ordered Rb0.5K0.5AsS2 (C2, #5) by r2SCAN+rVV10 -> mean Bader basin volume (Rb) 27.9 Å³, mean Bader basin volume (K) 22.8 Å³, mean Bader basin volume (As) 23.6 Å³, mean Bader basin volume (S) 33.2 Å³